Computed values

r²SCAN gives monoclinic K2Cd3GeP4 (#8) a total magnetic moment of 0.00 μB/formula unit.
r²SCAN predicts that Rb2BaCaF6 (P21) has a magnetic moment per formula unit of 0.00 μB.
r²SCAN gives monoclinic Mo2SiSe4S2 (#14) a net moment per formula unit of 0.00 μB.
DFT-LDA predicts that orthorhombic TiCo5 (#65) has a net moment of 5.12 μB/formula unit.
HSE predicts that monoclinic CuV3O8 (#12) (remark: doubtful: the result may have an error that comes from the set-up or the analysis) has a magnetic moment of 0.00 μB/formula unit.
r²SCAN+U gives orthorhombic Li3MnO2F2 (#65) a total magnetic moment per formula unit of 0.00 μB.
r²SCAN+rVV10 predicts that triclinic Cu4CoSnSiS7 (#1) (remark: not the ground state) has a net magnetisation per formula unit of 3.00 Bohr magnetons.
r²SCAN gives rhombohedral FeCo2Ni2 (#160) (remark: another spin order may be lower) a total spin moment of 7.76 μB per formula unit.
r²SCAN+rVV10 predicts that rhombohedral Ag2ZrBr6 (#148) has a net magnetic moment of 0.00 μB/formula unit.
DFT-LDA gives hexagonal iron palladium (#194) (remark: another spin order may be lower) a total spin moment per formula unit of 3.13 μB.
r²SCAN gives monoclinic CsSb2F7 (#15) a total magnetic moment of 0.00 μB/formula unit.
r²SCAN+U predicts that triclinic CaFeVO5 (#2) has a total spin moment of 0.00 μB per formula unit.
r²SCAN+rVV10 predicts that trigonal CoPdNi4 (#156) (remark: another spin order may be lower) has a total magnetic moment of 5.19 μB per formula unit.
r²SCAN predicts that thortveitite-type dicalcium diarsenate has a total spin moment of 0.00 μB/formula unit.
PBEsol+SOC gives FeCoNi6 (P4/mmm) a net magnetic moment of 8.31 μB per formula unit.
GGA-PBEsol gives tetragonal CaFePC (#129) (remark: another spin order may be lower) a total magnetic moment of 0.75 μB per formula unit.
B3LYP gives monoclinic barium tellurite (#11) a total spin moment of 0.00 μB per formula unit.
r²SCAN predicts that monoclinic Zr2Ni2Si3 (#12) has a total magnetic moment of 0.00 μB/formula unit.
HSE gives Cu2MnAlO4 (P-3m1) (remark: another spin order may be lower) a net moment per formula unit of 4.0 μB.
r²SCAN predicts that K5PaF9 (Cmc21) has a total spin moment of 1.00 μB per formula unit.
r²SCAN gives monoclinic RbZn3GaS5 (#15) a total magnetic moment of 0.00 μB per formula unit.
r²SCAN gives Nb3GeN (Cmcm) a total spin moment of 0.00 μB/formula unit.
r²SCAN+rVV10 gives tetragonal K4MnTe2Cl2 (#131) a net magnetic moment of 0.00 μB per formula unit.
DFT-LDA gives hexagonal Co4AlGe (#187) a total magnetic moment of 0.00 μB per formula unit.